First-principles data

According to r2SCAN+rVV10, Ta₃SeI₄Br₃ (#156) has a minimum over directions of the lattice thermal conductivity κl at room temperature from r2SCAN Boltzmann transport of 1.01 W/(m K), a fractional contribution of intermode tunnelling to κph at room temperature from the phonon Boltzmann equation in r2SCAN of 2 %, a r2SCAN+vdW average phonon linewidth-to-frequency ratio at room temperature of 0.8 %, a ratio of the largest to the smallest principal lattice thermal conductivity at room temperature in r2SCAN with van der Waals interactions of 4.3, a phonon mean-free-path at a normalised accumulated thermal conductivity of 0.5 at room temperature (Peierls–Boltzmann equation, r²SCAN) of 61.8 nm and an average LTC at room temperature excluding isotope scattering, from r2SCAN Boltzmann transport calculations of 3.21 W/(m K).